Simulation summary

DFT (r2SCAN) predicts that GdRe4Si2 (P42/mnm) (remark: the magnetic order is undecided) has a total magnetic moment of 0.00 μB/formula unit.